Task: estimate the r²SCAN result for Sr5Sn3F (I4/mcm).
Answer: nearest-neighbour bond length d(Sr–F) 2.51 Å, Sn–Sn nearest-neighbor distance 2.93 Å and nearest-neighbour bond length d(Sr–Sn) 3.42 Å

Q: What does r²SCAN give for CsNpF6 (R-3)?
A: The nearest-neighbour bond length d(Np–F) is 2.07 Å and the nearest-neighbour bond length d(Cs–F) is 3.10 Å.